{"compound": "cubic scandium sesquioxide", "system": "O vacancy, under the most favorable growth conditions for the defect", "method": "r2SCAN with HSE06 band edges", "formation energy at the VBM for charge state +2 [eV]": -6.82, "formation energy at the VBM for charge state +1 [eV]": -3.56, "formation energy at the VBM for charge state 0 [eV]": 0.54, "formation energy at the VBM for charge state -1 [eV]": 5.75, "formation energy at the VBM for charge state -2 [eV]": 11.30}
{"compound": "N3ScW", "space_group": "R3c, rhombohedral", "system": "Sc vacancy, at the chemical potentials of the host's decomposition phases", "method": "r2SCAN with HSE06 band edges", "remark": "further charges may be stable", "formation energy at the VBM for charge state +3 [eV]": -1.00, "formation energy at the VBM for charge state +2 [eV]": 0.57, "formation energy at the VBM for charge state +1 [eV]": 2.35, "formation energy at the VBM for charge state -3 [eV]": 7.71}
{"compound": "Ba2GeSe2Te2", "space_group": "P2_1/m, monoclinic", "system": "Se-on-Te antisite, crystallographic site 2e at (0.61, 0.25, 0.4), synthesis conditions most favoring the defect", "method": "r2SCAN+rVV10 with HSE06 band edges", "formation energy at the VBM for charge state 0 [eV]": -0.03, "formation energy at the VBM for charge state -2 [eV]": 3.27}
{"compound": "beta-RuP4", "space_group": "P-1", "system": "Ru vacancy, site 2i at 0.06 0.63 0.33, in the growth that favours it most", "method": "r2SCAN with HSE06 band edges", "remark": "further charges may be stable", "formation energy at the VBM for charge state -1 [eV]": 2.67, "formation energy at the VBM for charge state -2 [eV]": 3.93}
{"compound": "N12OP6Zn4", "space_group": "I-43m, cubic", "system": "N-on-Zn antisite, at the chemical potentials of the host's decomposition phases", "method": "r2SCAN with HSE06 band edges", "formation energy at the VBM for charge state +3 [eV]": 5.57, "formation energy at the VBM for charge state +2 [eV]": 5.21, "formation energy at the VBM for charge state +1 [eV]": 6.00, "formation energy at the VBM for charge state 0 [eV]": 7.24, "formation energy at the VBM for charge state -1 [eV]": 9.26, "formation energy at the VBM for charge state -2 [eV]": 12.80}
{"compound": "Lu3Ga5O12", "space_group": "Ia-3d", "system": "Lu on Ga's site, site 16a at 0 0 0, in the growth that favours it most", "method": "r2SCAN with HSE06 band edges", "remark": "further charges may be stable", "formation energy at the VBM for charge state 0 [eV]": 0.69}
{"compound": "Cu2HgSSe3Si", "space_group": "Cm, monoclinic", "system": "substitutional F impurity at the S site, under the most favorable growth conditions for the defect", "method": "r2SCAN with HSE06 band edges", "formation energy at the VBM for charge state +1 [eV]": 0.55, "formation energy at the VBM for charge state 0 [eV]": 1.62, "formation energy at the VBM for charge state -1 [eV]": 2.73}
{"compound": "Cu2HgSeSiTe3", "space_group": "Cm, monoclinic", "system": "Cu vacancy, under the most favorable growth conditions for the defect", "method": "r2SCAN+rVV10 with HSE06 band edges", "formation energy at the VBM for charge state 0 [eV]": 0.41, "formation energy at the VBM for charge state -1 [eV]": 0.43}
{"compound": "MgCd2S3", "space_group": "Imm2", "system": "V on Mg's site, in the growth that favours it most", "method": "r2SCAN with HSE06 band edges", "formation energy at the VBM for charge state +3 [eV]": -1.20, "formation energy at the VBM for charge state +2 [eV]": -1.22, "formation energy at the VBM for charge state +1 [eV]": -0.92, "formation energy at the VBM for charge state 0 [eV]": 1.19, "formation energy at the VBM for charge state -1 [eV]": 4.81}
{"compound": "perovskite strontium hafnium sulfide", "space_group": "Pnma, orthorhombic", "system": "S vacancy, 4c site (0.48, 0.25, 0.59), most favorable growth conditions for this defect", "method": "r2SCAN with HSE06 band edges", "remark": "further charges may be stable", "formation energy at the VBM for charge state +2 [eV]": -2.37, "formation energy at the VBM for charge state +1 [eV]": -0.07, "formation energy at the VBM for charge state 0 [eV]": 2.25}
{"compound": "monoclinic Cu2GeS3", "space_group": "Cc", "system": "interstitial S, in the growth that favours it most", "method": "r2SCAN with HSE06 band edges", "remark": "further charges may be stable", "formation energy at the VBM for charge state 0 [eV]": 2.64, "formation energy at the VBM for charge state -2 [eV]": 5.26}
{"compound": "orthorhombic calcium dihydride", "system": "substitutional Ag impurity at the Ca site, under the most favorable growth conditions for the defect", "method": "r2SCAN with HSE06 band edges", "remark": "further charges may be stable", "formation energy at the VBM for charge state +3 [eV]": -0.61, "formation energy at the VBM for charge state +2 [eV]": 1.26, "formation energy at the VBM for charge state +1 [eV]": 2.09, "formation energy at the VBM for charge state 0 [eV]": 3.86, "formation energy at the VBM for charge state -1 [eV]": 5.41, "formation energy at the VBM for charge state -2 [eV]": 9.73}